Simulation summary

r2SCAN meta-GGA run on monoclinic Pd4Cu3Ag2 (C2/m) finished: average volume per atom = 14 Å3/atom
DFT (PBEsol) run on trigonal LaScPt2Ge2 (P-3m1) (remark: without LO-TO splitting) finished: highest optical phonon frequency at Γ = 239 1/cm
r2SCAN meta-GGA run on rhombohedral Sc8PSe3S3 (R-3m) finished: Im ε_inter at ħω = 0.5 eV = 68, Im ε_inter at ħω = 0.75 eV = 30, Im ε_inter at ħω = 1 eV = 22, Im ε_inter at ħω = 1.25 eV = 16, Im ε_inter at ħω = 1.5 eV = 15, Im ε_inter at ħω = 2 eV = 8.0
rev-vdW-DF2 run on monoclinic TbO(OH) (P2_1/m) finished: enthalpy of formation = -2.8 eV/atom
r2SCAN meta-GGA run on rhombohedral Y3Ag3TeS8 (R-3m) finished: average Bader charge of Ag = 0.51 e, average Bader charge of Y = 2.02 e, average Bader charge of Te = 1.31 e, average Bader charge of S = -1.11 e
Boltzmann equation in the hybrid HSE06, with O's mass set to 64 run on calcite-type VBO3 (R-3c), temperature: 300, grain: 50, mass of: O, mass: 64.0 finished: HSE06-BTE average phonon linewidth normalized by frequency at 300 K with mass substitution on one element = 0.64 %, proportion of lattice thermal conductivity due to interband phonon tunnelling at 300 K (Boltzmann transport, HSE06, modified mass for one element) = 1.56 %, four-phonon scattering fraction for heat-carrying phonons at 300 K (BTE, HSE06, one element's mass changed) = 4.8 %, 50% heat accumulation mean free path Λ50 at 300 K from the Boltzmann transport equation (HSE06, mass substitution on one element) = 40.7 nm
r2SCAN meta-GGA run on tetragonal Ca2Pd3AgAs4 (P-4m2) finished: ⟨V_Bader⟩(Ca) = 14.4 Å3, ⟨V_Bader⟩(Pd) = 20.4 Å3, ⟨V_Bader⟩(Ag) = 19.4 Å3, ⟨V_Bader⟩(As) = 21.6 Å3
r2SCAN+rVV10 run on triclinic C8H12O5 (P-1) finished: 2p-projected electron count per C site in the occupied bands = 2.7, band center ε_2p − E_VBM of occupied C states = -4.69 eV, 1s-projected electron count per H site in the occupied bands = 0.7, band center ε_1s − E_VBM of occupied H states = -5.00 eV, 2p-projected electron count per O site in the occupied bands = 4.4, band center ε_2p − E_VBM of occupied O states = -3.89 eV
r2SCAN meta-GGA run on orthorhombic Sr2LaTaN4 (Pmn2_1) finished: shear elastic modulus = 15.7 GPa, E-modulus = 44.4 GPa, Poisson's coefficient ν = 0.41, mass per unit volume = 5.86 g/cc, bulk modulus (K) = 80.4 GPa, elastic anisotropy index Aᵁ = 17
r2SCAN meta-GGA run on monoclinic Ti6C3N2 (C2/m) finished: root-mean-square displacement of Ti along one axis at 298 K = 0.051 angstrom, root-mean-square displacement of C along one axis at 298 K = 0.057 angstrom, root-mean-square displacement of N along one axis at 298 K = 0.058 angstrom
HSE06 with spin–orbit coupling run on monoclinic TiGeTe6 (C2/m), hole carriers finished: maximum S²σ/τ at 300 K = 15 ×10¹⁰ W/(m K² s), maximum S²σ/τ at 600 K = 25 ×10¹⁰ W/(m K² s), maximum S²σ/τ at 900 K = 29 ×10¹⁰ W/(m K² s)
r2SCAN+U run on monoclinic NiGa2VO6 (C2/c) finished: Weiss constant θ = 21 K
r2SCAN meta-GGA run on Hf2RhAg3 (P4mm) finished: enthalpy of formation = -0.3 eV/atom
r2SCAN with HSE06 band edges run on rhombohedral BiSc(BO3)2 (R-3), F_O defect, under the most favorable growth conditions for the defect (remark: further charges may be stable) finished: formation energy at the VBM for charge state +1 = -1.30 eV
HSEsol run on tetragonal K2HgGeSe4 (I-42m) finished: calculated energy band gap = 2.4 eV
r2SCAN meta-GGA run on orthorhombic Zn3Ga6Sn (Cmc2_1) finished: average Bader charge of Zn = 0.04 e, average Bader charge of Ga = -0.03 e, average Bader charge of Sn = 0.05 e